Computed values

When ordered ScSe₀.₅Te₀.₅ (space group C2/m) is calculated with PBEsol, the unit cell volume is 175.7 Å³ and the number of atoms in the cell is 8. We ran PBEsol on Ti₂NbAl₃ (space group P3̄m1) and found that its unit-cell volume (6 atoms) is 96.28 Å³.